PET-OMAD-S (machine-learned potential) gives Cd2AsCl in I-42d a C44 of 13.06 GPa and a Poisson's ratio (Voigt–Reuss–Hill average) of 0.382.

r2SCAN gives B1 Ni2 Ru1 Y1 in P4/mmm a ρλ product along the least favorable axis of 59.7 ×10⁻¹⁶ Ω m².

r2SCAN predicts that Ca1 Mg2 O7 Ti2 in Cmc21 has an incompressibility of 170 GPa.

r2SCAN gives Ni4 Pt3 Zn1 in C2 an abs(m_spin) on Ni (SOC) of 0.79 Bohr magnetons, an abs(m_spin) on Pt (SOC) of 0.23 Bohr magnetons and a net spin moment μS from a spin-orbit calculation of 3.55 μB per formula unit.

r2SCAN predicts that Au3 Mg1 in I4/mmm has a formation energy per atom of -0.40 eV per atom.

r2SCAN predicts that antiperovskite Ni3InN has an electric field gradient Vzz at Ni of 2.73 ×10²¹ V/m², a ηQ(Ni) of 0.00, an absolute value of the nuclear quadrupole coupling constant of nickel of 10.7 MHz, a highest ν_NQR(Ni) of 5.34 MHz, an electric field gradient Vzz at In of 0.00 ×10²¹ V/m² and an electric field gradient Vzz at N of 0.00 ×10²¹ V/m².

r2SCAN gives Se3 Ti8 in C2/m a formation energy per atom of -0.77 eV per atom.

PBEsol+DMFT predicts that Cu1 O3 Sr2 in Immm has a largest long-lived d-shell local moment in the paramagnetic state of 0.142 Bohr magnetons, a highest instantaneous on-site magnetic moment of the d electrons of 0.759 Bohr magnetons and a quasiparticle mass enhancement factor m*/mb of 1.610.

r²SCAN+U gives Ba3 Hf2 Mo1 O9 in C2/m a shear modulus G of 100 GPa, an E-modulus of 251 GPa, a negative ratio of transverse to axial strain of 0.26, a density of 7.82 g/cm^3, a hydrostatic bulk modulus of 171 GPa and a universal elastic anisotropy index of 0.21.

HSE06 gives In_{Cd} in As1 Cd1 Ge1 P1 in I212121 a (+/0) CTL above the VBM of 1.05 eV and a (+/0) CTL below the CBM of 0.00 eV.

r2SCAN predicts that the 119Sn Mössbauer spectrum of Co1 Mn1 Ru1 Sn1 in F-43m has a δ(Sn) relative to CaSnO3 or SnO2 of 1.24 mm/s, a Sn Mössbauer ΔEQ of -0.20 mm/s, an electric field gradient Vzz at Sn of 2.46 ×10²¹ V/m² and a ηQ(Sn) of 0.00.

r2SCAN predicts that Sc5Pt2Sb in I4/mcm (no spin) has a shear modulus G of 25.6 GPa and an E-modulus of 70.1 GPa.

r2SCAN predicts that Ni2Pt8Au in C2/m has a N(EF) with SOC of 0.87 per eV per atom.

r²SCAN with spin–orbit coupling gives holes in Ga3AlN4 in P-43m a thermopower S with 1e+18 carriers/cm³ at 900 K of 805 uV/K, a thermopower S with 1e+19 carriers/cm³ at 900 K of 606 uV/K, a thermopower S with 1e+20 carriers/cm³ at 900 K of 409 uV/K and a thermopower S with 1e+21 carriers/cm³ at 900 K of 216 uV/K.

r2SCAN predicts that Ca3Ni4Al2 in C2/m has a calculated band gap Eg of 0.00 eV.

r2SCAN predicts that RbNbO3 in P-1 has a shear modulus G of 22 GPa and an E-modulus of 56 GPa.

HISS gives Ga1 Si1 Ti1 in Cmcm an atomic volume of 14.6 A^3/atom.

SevenNet-l3i5+D3(BJ) (machine-learned potential) predicts that LaSbS2F2 in Pmn21 (remark: without LO-TO splitting) has a top zone-centre optical mode of 379 cm-1.

r2SCAN predicts that Cd1 Ge1 Zn1 in Cmcm (remark: doubtful: it relaxed to a cell whose proportions differ from the given one's by over 8%) has a lowest zone-center optical phonon frequency (negative if imaginary) of -63.67 cm-1.

HSE06 predicts that Co1 Ge13 P1 Si17 in Pm has a calculated band gap Eg of 0.00 eV.

r²SCAN+rVV10 gives C18H12Fe2O7S in P-1 an electron occupation of the 2p subshell per oxygen atom of 4.4, a mean energy of the filled oxygen 2p states measured from the valence band edge of -5.83 eV, an electron occupation of the 3p subshell per sulfur atom of 4.1 and a mean energy of the filled sulfur 3p states measured from the valence band edge of -3.27 eV.

r²SCAN with HSE06 band edges predicts that O_{i} in scheelite-type SrCrO4 (remark: further charges may be stable) has a no. of unpaired electrons for defect charge +2 of 2, a no. of unpaired electrons for defect charge 0 of 0.00 and a no. of unpaired electrons for defect charge -2 of 0.00.

r2SCAN predicts that Ga_{As} (4-fold site) in As3 Mg1 Rh4 Sr2 in C222 (1/9 substitution) has a density of states within about 0.4 eV of the Fermi energy of 0.531 states/eV per atom.

HSE06 predicts that V_{B} in B6 Ca1 Hf1 O18 Sr6 in R-3 has a (-/3-) CTL above the VBM of 3.19 eV and a (-/3-) CTL below the CBM of 3.28 eV.